Simulation summary

Compound & Symmetry & Functional & Result \\
\hline
Cu3As & Pm-3m & r2SCAN+D3(BJ) & conventional cell volume 91.26 Å³; number of atoms in the cell 4 \\
Fe3C & R-3c & r2SCAN meta-GGA & unit cell volume (hexagonal axes) 244.1 Å³; number of atoms in the cell 24 \\
In8P3Sb5 & C222 & SevenNet-l3i5 (machine-learned potential) & unit cell volume 819.8 Å³; number of atoms in the cell 32 \\
Sn$_{2}$ZnO$_{5}$ & Cmcm & DFT (PBE) & unit cell volume 436.0 Å³; number of atoms in the cell 32 \\
Ag$_{3}$ZrSc$_{2}$ & P4/mmm & DFT-LDA & unit cell volume (6 atoms) 112.0 Å³ \\
TaHf$_{3}$O & Pm-3m & r2SCAN meta-GGA & volume of the unit cell (5 atoms) 87.27 Å³ \\
PdCo$_{2}$Si$_{2}$ & P4/mbm & r2SCAN meta-GGA & cell volume 115.2 Å³; number of atoms in the cell 10 \\
WTi$_{9}$Sc$_{8}$B$_{36}$ & R-3m & r2SCAN meta-GGA & conventional cell volume (hexagonal axes, Z = 3) 1476 Å³; volume per atom 9.110 Å³ \\